formula & space group & method & DOS at EF [per eV per atom] \\
\hline
Mg2AgGa5 & I4/mmm & r2SCAN meta-GGA & 0.39 \\